Calculated properties

r²SCAN+rVV10 predicts that NpPuBr5 in P21/m has a formation energy relative to the convex hull of 4 meV/atom, a cohesive energy Ec of 4.19 eV per atom, a theoretical density of 6.77 g/cm3 and an E_form (SOC) of -1.824 eV per atom.
r²SCAN+rVV10 with HSE06 band edges gives the Li₂Te(111) [Fm3̄m]/SrSi₆N₈(010) [Imm2] heterojunction a valence band offset of Li₂Te with respect to SrSi₆N₈ of -0.694 eV and a conduction band offset of Li₂Te with respect to SrSi₆N₈ of -2.22 eV.
DFT (r2SCAN) gives tetragonal LiNd₂Si₂ in #127 an ωp of 1.97 eV, a vF,rms of 2.67 ×10⁵ m/s, a bulk resistivity × electron mean free path of 39.6 ×10⁻¹⁶ Ω m², a lowest free-carrier plasma energy of 1.97 eV, a maximum plasma frequency of 1.98 eV and a best-axis ρλ of 37.4 ×10⁻¹⁶ Ω m².
r²SCAN+U gives Y2NiF8 in C2/m a b-axis electron effective mass of 3.6 mₑ.